First-principles data

[r²SCAN] Ba₂Ni₇P₄ (barium nickel phosphide) (Pmn2₁): energy above the convex hull = 64 meV per atom, energy of cohesion = 4.56 eV atom⁻¹, density of states at the Fermi level = 0.65 per eV per atom, γ_bare = 19.9 mJ/(mol K²), density = 6.63 g cm⁻³
[r²SCAN] LaGa₂Ge₂ (lanthanum gallium germanide) (I4/mmm): energy above the convex hull = 92 meV per atom, energy of cohesion = 3.91 eV atom⁻¹, density of states at the Fermi level = 0.38 per eV per atom, γ_bare = 4.40 mJ/(mol K²), density = 6.63 g cm⁻³
[r²SCAN] Sr₃Rh₄Sn₁₃ intermetallic (Pm3̄n): energy above the convex hull = 5 meV per atom, energy of cohesion = 3.99 eV atom⁻¹, density of states at the Fermi level = 0.48 per eV per atom, γ_bare = 22.4 mJ/(mol K²), density = 7.67 g cm⁻³, formation energy E_f calculated with spin–orbit coupling (SOC) = -0.507 eV atom⁻¹
[r²SCAN+rVV10] amorphous Zn46In26Si15Ga13 oxide (remark: a learned potential made the glass): S_vib at T = 300 K = 2.53 k_B per atom, zero-point vibrational energy (ZPVE) = 68.8 meV per atom
[PBEsol+DMFT] Hf₂TiNiSi₄ (hafnium titanium nickel silicide) (Pmm2): linear specific heat coefficient γ = 9.472 mJ/(mol K²)
[r²SCAN] HoVO4 (I41/a): lattice vibrational entropy at 50 K = 6.6 J/(mol K), lattice vibrational entropy at 100 K = 27.6 J/(mol K), lattice vibrational entropy at 200 K = 73.8 J/(mol K), lattice vibrational entropy at 298 K = 114.0 J/(mol K), lattice vibrational entropy at 600 K = 201.0 J/(mol K), lattice vibrational entropy at 1000 K = 273.0 J/(mol K)
[PBEsol+DMFT] Ru₄Zn₂AlGe (ruthenium zinc aluminum germanide) (P4/mmm): linear specific heat coefficient γ = 23.728 mJ/(mol K²)
[r²SCAN, harmonic] Y₃InN₂ (yttrium indium nitride) (P6₃/mmc), element: In, at: M: upper-to-lower edge frequency ratio of the lowest phonon band gap (r2SCAN, 1 if no gap) = 1.28, r2SCAN ZPE = 43.3 meV per atom, r2SCAN vibrational entropy at 298 K = 169.2 J/(mol K), lowest phonon frequency at the M point (r2SCAN, negative if imaginary) = 56 1/cm, r2SCAN In-projected mean phonon frequency ⟨ω⟩ = 83 1/cm, r²SCAN average force constant of indium = 55 N/m
[r²SCAN] Pd₂AgSb (palladium silver antimonide) (Fm3̄m): energy above the convex hull = 43 meV per atom, energy of cohesion = 3.70 eV atom⁻¹, density of states at the Fermi level = 0.48 per eV per atom, γ_bare = 4.52 mJ/(mol K²), density = 10.72 g cm⁻³, formation energy E_f calculated with spin–orbit coupling (SOC) = -0.283 eV atom⁻¹
[r²SCAN] Mn₃Pt₄Zn intermetallic (Pmmm): energy above the convex hull = 12 meV per atom, energy of cohesion = 4.95 eV atom⁻¹, density of states at the Fermi level = 0.16 per eV per atom, γ_bare = 3.12 mJ/(mol K²), density = 14.35 g cm⁻³, formation energy E_f calculated with spin–orbit coupling (SOC) = -0.693 eV atom⁻¹
[PBEsol+DMFT] NbPt intermetallic (Amm2): linear specific heat coefficient γ = 5.264 mJ/(mol K²)
[a learned potential, harmonic, on a structure that the potential relaxed and DFT didn't] HgTl₂O (mercury thallium oxide) (R3m), element: Hg: first phononic band gap edge ratio from a machine-learned interatomic potential (upper/lower, 1 when there is no gap) = 1.11, MLIP zero-point energy E_ZPE = 17.2 meV per atom, MLIP vibrational entropy S_vib at 298 K = 213.6 J/(mol K), MLIP-predicted mean mercury phonon frequency = 32 1/cm, rms displacement of Hg along one axis at 298 K from a machine-learned potential = 0.228 Å
[r²SCAN+rVV10, harmonic] ordered Cd₀.₈Zn₀.₂Te (I4̄): upper-to-lower edge frequency ratio of the lowest phonon band gap (r2SCAN, 1 if no gap) = 1.08, r2SCAN ZPE = 19.8 meV per atom, r2SCAN vibrational entropy at 298 K = 92.4 J/(mol K)
[PBEsol+DMFT] LaCoAl₄ intermetallic (Cmcm): linear specific heat coefficient γ = 6.210 mJ/(mol K²)
[PBEsol+DMFT at 600 K with a fixed double counting] Sc₃NiC₄ (scandium nickel carbide) (Immm): magnetic-ion contribution to the states at the poorer edge of the DMFT gap (0 if there is no gap or a wide band sets it) = 0.00 %, electronic heat capacity coefficient by DMFT = 5.28 mJ/(mol K²); vs experimental value: Sommerfeld coefficient = 7.704 mJ/(mol K²) (specific heat)
[PBEsol+DMFT] D019 Co3Pt (P63/mmc): linear specific heat coefficient γ = 80.96 mJ/(mol K²)